HSE06 + SOC predicts that CuSbS3 (R-3) has an intrinsic σ/τ at 600 K of 0.0017 ×10¹⁸ per Ω m s and an intrinsic σ/τ at 900 K of 0.051 ×10¹⁸ per Ω m s.
r²SCAN + SOC predicts that arsenolamprite (As) (remark: The undoped crystal's own electrons and holes change the coefficient by 10 μV/K or more up to 10¹⁹ per cm³ at 300 K, up to 10¹⁹ at 600 K and up to 10²⁰ at 900 K, and the second set's often at heavier doping and lower temperature too. Those values, of which some even have their sign reversed, hang on the gap, and on giving electrons and holes the same relaxation time. r2SCAN usually makes a gap too narrow. HSE06 gives these bands a gap of 0.28 eV) has an intrinsic σ/τ at 300 K of 0.47 ×10¹⁸ per Ω m s, an intrinsic σ/τ at 600 K of 1.7 ×10¹⁸ per Ω m s and an intrinsic σ/τ at 900 K of 3.6 ×10¹⁸ per Ω m s.
HSE06 + SOC gives Ca5P8 (C2/m) an intrinsic σ/τ at 900 K of 0.00011 ×10¹⁸ per Ω m s.
r²SCAN + SOC gives CuAuSe4 (P21/m) (remark: The undoped crystal's own electrons and holes change the coefficient by 10 μV/K or more up to 10¹⁹ per cm³ at 300 K, up to 10²⁰ at 600 K and up to 10²⁰ at 900 K, and the second set's often at heavier doping and lower temperature too. Those values, of which some even have their sign reversed, hang on the gap, and on giving electrons and holes the same relaxation time. r2SCAN usually makes a gap too narrow. HSE06 gives these bands a gap of 0.52 eV) an intrinsic σ/τ at 300 K of 0.18 ×10¹⁸ per Ω m s, an intrinsic σ/τ at 600 K of 1.4 ×10¹⁸ per Ω m s and an intrinsic σ/τ at 900 K of 3.5 ×10¹⁸ per Ω m s.
HSE06 + SOC predicts that Sc2Te3 (P2_1/m) has an intrinsic conductivity normalised by the scattering time τ along the axis of highest σ at 300 K of 4.6e-05 ×10¹⁸ per Ω m s, an intrinsic conductivity normalised by the scattering time τ along the axis of highest σ at 600 K of 0.035 ×10¹⁸ per Ω m s, an intrinsic conductivity normalised by the scattering time τ along the axis of highest σ at 900 K of 0.41 ×10¹⁸ per Ω m s, a σ_2/τ (undoped, 300 K) of 4.5e-05 ×10¹⁸ per Ω m s, a σ_2/τ (undoped, 600 K) of 0.035 ×10¹⁸ per Ω m s and a σ_2/τ (undoped, 900 K) of 0.40 ×10¹⁸ per Ω m s.
r²SCAN + SOC predicts that HfZr2Pt4Sb4 (I-42m) (remark: The undoped crystal's own electrons and holes change the coefficient by 10 μV/K or more up to 10¹⁸ per cm³ at 900 K, and the second set's often at heavier doping and lower temperature too. Those values hang on the gap, and on giving electrons and holes the same relaxation time. HSE06 gives these bands a gap of 1.15 eV) has a conductivity-to-relaxation-time ratio (undoped, a direction, 600 K) of 0.00062 ×10¹⁸ per Ω m s, a conductivity-to-relaxation-time ratio (undoped, a direction, 900 K) of 0.025 ×10¹⁸ per Ω m s, an undoped conductivity σ along lattice vector c divided by scattering time τ at 600 K of 0.00034 ×10¹⁸ per Ω m s and an undoped conductivity σ along lattice vector c divided by scattering time τ at 900 K of 0.017 ×10¹⁸ per Ω m s.
HSE06 + SOC predicts that CaP7 (P2_1/c) has an intrinsic σ/τ at 900 K of 0.00037 ×10¹⁸ per Ω m s.
r²SCAN + SOC gives Ba2HfZrS6 (Fm-3m) (remark: The undoped crystal's own electrons and holes change the coefficient by 10 μV/K or more up to 10¹⁹ per cm³ at 900 K, and the second set's often at heavier doping and lower temperature too. Those values, of which some even have their sign reversed, hang on the gap, and on giving electrons and holes the same relaxation time. r2SCAN usually makes a gap too narrow. HSE06 gives these bands a gap of 1.25 eV) an intrinsic σ/τ at 600 K of 0.0046 ×10¹⁸ per Ω m s and an intrinsic σ/τ at 900 K of 0.13 ×10¹⁸ per Ω m s.
r²SCAN + SOC predicts that GaBiSr2O6 (I4/m) (remark: The undoped crystal's own electrons and holes change the coefficient by 10 μV/K or more up to 10¹⁹ per cm³ at 900 K, and the second set's often at heavier doping and lower temperature too. Those values hang on the gap, and on giving electrons and holes the same relaxation time. r2SCAN usually makes a gap too narrow. HSE06 gives these bands a gap of 1.80 eV) has a conductivity-to-relaxation-time ratio (undoped, a direction, 600 K) of 0.00064 ×10¹⁸ per Ω m s, a conductivity-to-relaxation-time ratio (undoped, a direction, 900 K) of 0.029 ×10¹⁸ per Ω m s, an undoped conductivity σ along lattice vector c divided by scattering time τ at 600 K of 0.00084 ×10¹⁸ per Ω m s and an undoped conductivity σ along lattice vector c divided by scattering time τ at 900 K of 0.038 ×10¹⁸ per Ω m s.
r²SCAN + SOC predicts that ZnGeAsP (I2_12_12_1) (remark: The undoped crystal's own electrons and holes change the coefficient by 10 μV/K or more up to 10¹⁸ per cm³ at 900 K, and the second set's often at heavier doping and lower temperature too. Those values hang on the gap, and on giving electrons and holes the same relaxation time. r2SCAN usually makes a gap too narrow. HSE06 gives these bands a gap of 1.60 eV) has an intrinsic σ/τ at 600 K of 0.00010 ×10¹⁸ per Ω m s and an intrinsic σ/τ at 900 K of 0.0095 ×10¹⁸ per Ω m s.
r²SCAN + SOC gives ordered In0.5Al0.5Sb (P-4m2) (remark: The undoped crystal's own electrons and holes change the coefficient by 10 μV/K or more up to 10¹⁸ per cm³ at 900 K, and the second set's often at heavier doping and lower temperature too. Those values hang on the gap, and on giving electrons and holes the same relaxation time. r2SCAN usually makes a gap too narrow. HSE06 gives these bands a gap of 1.02 eV) a conductivity-to-relaxation-time ratio (undoped, a direction, 600 K) of 0.0014 ×10¹⁸ per Ω m s, a conductivity-to-relaxation-time ratio (undoped, a direction, 900 K) of 0.042 ×10¹⁸ per Ω m s, an undoped conductivity σ along lattice vector c divided by scattering time τ at 600 K of 0.0013 ×10¹⁸ per Ω m s and an undoped conductivity σ along lattice vector c divided by scattering time τ at 900 K of 0.039 ×10¹⁸ per Ω m s.
r²SCAN + SOC gives Al2InBiS6 (C2/c) an intrinsic σ/τ at 900 K of 0.00020 ×10¹⁸ per Ω m s.
HSE06 + SOC gives Ru3Al2Si3 (P-1) an intrinsic conductivity per relaxation time σ/τ at 300 K along the least conductive axis of 6.6e-06 ×10¹⁸ per Ω m s, an intrinsic conductivity per relaxation time σ/τ at 600 K along the least conductive axis of 0.012 ×10¹⁸ per Ω m s and an intrinsic conductivity per relaxation time σ/τ at 900 K along the least conductive axis of 0.19 ×10¹⁸ per Ω m s.
HSE06 + SOC predicts that BiSb3Te6 (R3m) has a conductivity-to-relaxation-time ratio (undoped, a direction, 300 K) of 0.25 ×10¹⁸ per Ω m s, a conductivity-to-relaxation-time ratio (undoped, a direction, 600 K) of 2.0 ×10¹⁸ per Ω m s and a conductivity-to-relaxation-time ratio (undoped, a direction, 900 K) of 4.9 ×10¹⁸ per Ω m s.
r²SCAN + SOC predicts that Ba3Si4P6 (P2_1/m) (remark: The undoped crystal's own electrons and holes change the coefficient by 10 μV/K or more up to 10¹⁹ per cm³ at 900 K, and the second set's often at heavier doping and lower temperature too. Those values hang on the gap, and on giving electrons and holes the same relaxation time. r2SCAN usually makes a gap too narrow. HSE06 gives these bands a gap of 1.08 eV) has an intrinsic σ/τ at 600 K of 0.0053 ×10¹⁸ per Ω m s and an intrinsic σ/τ at 900 K of 0.095 ×10¹⁸ per Ω m s.
r²SCAN + SOC gives PbO2 (C2/m) (remark: The undoped crystal's own electrons and holes change the coefficient by 10 μV/K or more up to 10¹⁹ per cm³ at 300 K, up to 10²⁰ at 600 K and up to 10²¹ at 900 K, and the second set's often at heavier doping and lower temperature too. Those values, of which some even have their sign reversed, hang on the gap, and on giving electrons and holes the same relaxation time. r2SCAN usually makes a gap too narrow. HSE06 gives these bands a gap of 0.77 eV) an intrinsic conductivity per relaxation time σ/τ at 300 K along the least conductive axis of 0.28 ×10¹⁸ per Ω m s, an intrinsic conductivity per relaxation time σ/τ at 600 K along the least conductive axis of 1.9 ×10¹⁸ per Ω m s and an intrinsic conductivity per relaxation time σ/τ at 900 K along the least conductive axis of 4.6 ×10¹⁸ per Ω m s.
HSE06 + SOC gives α-Zr2N2S a conductivity-to-relaxation-time ratio (undoped, a direction, 900 K) of 0.00079 ×10¹⁸ per Ω m s and an undoped conductivity σ along lattice vector c divided by scattering time τ at 900 K of 0.00063 ×10¹⁸ per Ω m s.
r²SCAN + SOC gives CuK5Sb2 (R-3m) (remark: The undoped crystal's own electrons and holes change the coefficient by 10 μV/K or more up to 10¹⁸ per cm³ at 900 K, and the second set's often at heavier doping and lower temperature too. Those values hang on the gap, and on giving electrons and holes the same relaxation time. r2SCAN usually makes a gap too narrow. HSE06 gives these bands a gap of 1.34 eV) a conductivity-to-relaxation-time ratio (undoped, a direction, 900 K) of 0.0034 ×10¹⁸ per Ω m s and an undoped conductivity σ along lattice vector c divided by scattering time τ at 900 K of 0.0038 ×10¹⁸ per Ω m s.
HSE06 + SOC predicts that MoS2 (P-6m2) has a conductivity-to-relaxation-time ratio (undoped, a direction, 900 K) of 0.00024 ×10¹⁸ per Ω m s and an undoped conductivity σ along lattice vector c divided by scattering time τ at 900 K of 0.00013 ×10¹⁸ per Ω m s.
r²SCAN + SOC gives AgErSi (P-62m) (remark: The undoped crystal's own electrons and holes change the coefficient by 10 μV/K or more up to 10²¹ per cm³ at 300 K, up to 10²¹ at 600 K and up to 10²¹ at 900 K, and the second set's often at heavier doping and lower temperature too. Those values, of which some even have their sign reversed, hang on the overlap, and on giving electrons and holes the same relaxation time. r2SCAN can close a real gap. In the DFT code and without spin-orbit coupling, HSE06 gives these bands no gap) a conductivity-to-relaxation-time ratio (undoped, a direction, 300 K) of 25 ×10¹⁸ per Ω m s, a conductivity-to-relaxation-time ratio (undoped, a direction, 600 K) of 27 ×10¹⁸ per Ω m s, a conductivity-to-relaxation-time ratio (undoped, a direction, 900 K) of 30 ×10¹⁸ per Ω m s, an undoped conductivity σ along lattice vector c divided by scattering time τ at 300 K of 74 ×10¹⁸ per Ω m s, an undoped conductivity σ along lattice vector c divided by scattering time τ at 600 K of 81 ×10¹⁸ per Ω m s and an undoped conductivity σ along lattice vector c divided by scattering time τ at 900 K of 89 ×10¹⁸ per Ω m s.
HSE06 + SOC predicts that Al2Sr3Ge4 (C2/m) has an intrinsic conductivity per relaxation time σ/τ at 300 K along the least conductive axis of 1.4 ×10¹⁸ per Ω m s, an intrinsic conductivity per relaxation time σ/τ at 600 K along the least conductive axis of 2.5 ×10¹⁸ per Ω m s and an intrinsic conductivity per relaxation time σ/τ at 900 K along the least conductive axis of 4.0 ×10¹⁸ per Ω m s.
r²SCAN + SOC predicts that In4SiS4 (Cc) (remark: The undoped crystal's own electrons and holes change the coefficient by 10 μV/K or more up to 10¹⁸ per cm³ at 900 K, and the second set's often at heavier doping and lower temperature too. Those values hang on the gap, and on giving electrons and holes the same relaxation time. r2SCAN usually makes a gap too narrow. HSE06 gives these bands a gap of 1.18 eV) has an intrinsic conductivity normalised by the scattering time τ along the axis of highest σ at 600 K of 0.0011 ×10¹⁸ per Ω m s, an intrinsic conductivity normalised by the scattering time τ along the axis of highest σ at 900 K of 0.044 ×10¹⁸ per Ω m s, a σ_2/τ (undoped, 600 K) of 0.00076 ×10¹⁸ per Ω m s, a σ_2/τ (undoped, 900 K) of 0.030 ×10¹⁸ per Ω m s, an intrinsic conductivity per relaxation time σ/τ at 600 K along the least conductive axis of 0.00032 ×10¹⁸ per Ω m s and an intrinsic conductivity per relaxation time σ/τ at 900 K along the least conductive axis of 0.013 ×10¹⁸ per Ω m s.
r²SCAN + SOC predicts that příbramite (CuSbSe2) (Pnma) (remark: The undoped crystal's own electrons and holes change the coefficient by 10 μV/K or more up to 10¹⁸ per cm³ at 600 K and up to 10²⁰ at 900 K, and the second set's often at heavier doping and lower temperature too. Those values, of which some even have their sign reversed, hang on the gap, and on giving electrons and holes the same relaxation time. r2SCAN usually makes a gap too narrow) has a conductivity-to-relaxation-time ratio (undoped, a direction, 600 K) of 0.024 ×10¹⁸ per Ω m s, a conductivity-to-relaxation-time ratio (undoped, a direction, 900 K) of 0.40 ×10¹⁸ per Ω m s, a b-axis electrical conductivity per relaxation time σ/τ of the undoped material at 600 K of 0.030 ×10¹⁸ per Ω m s, a b-axis electrical conductivity per relaxation time σ/τ of the undoped material at 900 K of 0.54 ×10¹⁸ per Ω m s, an undoped conductivity σ along lattice vector c divided by scattering time τ at 600 K of 0.0091 ×10¹⁸ per Ω m s and an undoped conductivity σ along lattice vector c divided by scattering time τ at 900 K of 0.13 ×10¹⁸ per Ω m s.
HSE06 + SOC predicts that ZnCaSrSb2 (Cmc2_1) has an intrinsic σ/τ at 300 K of 0.00035 ×10¹⁸ per Ω m s, an intrinsic σ/τ at 600 K of 0.053 ×10¹⁸ per Ω m s and an intrinsic σ/τ at 900 K of 0.37 ×10¹⁸ per Ω m s.
HSE06 + SOC gives SnCu2BaS4 (P3_121) an intrinsic σ/τ at 900 K of 0.00023 ×10¹⁸ per Ω m s.
r²SCAN + SOC predicts that ordered BaTe0.25Se0.75 (Pmmm) has an intrinsic σ/τ at 900 K of 4.2e-05 ×10¹⁸ per Ω m s.
HSE06 + SOC gives As2SeS2 (R-3m) an intrinsic σ/τ at 600 K of 0.00018 ×10¹⁸ per Ω m s and an intrinsic σ/τ at 900 K of 0.014 ×10¹⁸ per Ω m s.
HSE06 + SOC gives ZnAgLaAs2 (P3m1) an intrinsic σ/τ at 600 K of 0.0055 ×10¹⁸ per Ω m s and an intrinsic σ/τ at 900 K of 0.11 ×10¹⁸ per Ω m s.
r²SCAN + SOC gives Pd4ZrHf2Sb4 (I-42m) (remark: The undoped crystal's own electrons and holes change the coefficient by 10 μV/K or more up to 10¹⁹ per cm³ at 900 K, and the second set's often at heavier doping and lower temperature too. Those values hang on the gap, and on giving electrons and holes the same relaxation time. HSE06 gives these bands a gap of 0.93 eV) an intrinsic σ/τ at 600 K of 0.0042 ×10¹⁸ per Ω m s and an intrinsic σ/τ at 900 K of 0.12 ×10¹⁸ per Ω m s.
HSE06 + SOC predicts that CuLaCaSe2S (Cmcm) has a conductivity-to-relaxation-time ratio (undoped, a direction, 900 K) of 9.5e-05 ×10¹⁸ per Ω m s, a b-axis electrical conductivity per relaxation time σ/τ of the undoped material at 900 K of 4.6e-05 ×10¹⁸ per Ω m s and an undoped conductivity σ along lattice vector c divided by scattering time τ at 900 K of 4e-05 ×10¹⁸ per Ω m s.
HSE06 + SOC gives Ta2MgS4 (Imm2) a conductivity-to-relaxation-time ratio (undoped, a direction, 300 K) of 0.00013 ×10¹⁸ per Ω m s, a conductivity-to-relaxation-time ratio (undoped, a direction, 600 K) of 0.043 ×10¹⁸ per Ω m s, a conductivity-to-relaxation-time ratio (undoped, a direction, 900 K) of 0.40 ×10¹⁸ per Ω m s, a b-axis electrical conductivity per relaxation time σ/τ of the undoped material at 300 K of 0.00023 ×10¹⁸ per Ω m s, a b-axis electrical conductivity per relaxation time σ/τ of the undoped material at 600 K of 0.076 ×10¹⁸ per Ω m s and a b-axis electrical conductivity per relaxation time σ/τ of the undoped material at 900 K of 0.68 ×10¹⁸ per Ω m s.
r²SCAN + SOC predicts that Pb3La5P (P6_3/mcm) (remark: The undoped crystal's own electrons and holes change the coefficient by 10 μV/K or more up to 10²⁰ per cm³ at 300 K, up to 10²¹ at 600 K and up to 10²¹ at 900 K, and the second set's often at heavier doping and lower temperature too. Those values, of which some even have their sign reversed, hang on the gap, and on giving electrons and holes the same relaxation time. r2SCAN can close a real gap. HSE06 gives these bands no gap) has an intrinsic σ/τ at 300 K of 3.8 ×10¹⁸ per Ω m s, an intrinsic σ/τ at 600 K of 8.4 ×10¹⁸ per Ω m s and an intrinsic σ/τ at 900 K of 12 ×10¹⁸ per Ω m s.